DFT results

## Ti2N2Te (P-3m1)
HSE06 results
conventional cell volume: 70.14 Å³
number of formula units Z: 1
volume per atom: 14.03 Å³